Calculated properties

PBEsol+D3 gives CuHg2InSe4 [I-4] (+1% biaxial strain in the (001) plane, other dimensions held) a calculated band gap of 0.00 eV.
HSE06 gives Cs3Sc2Br9 [P63/mmc] a calculated band gap of 4.34 eV.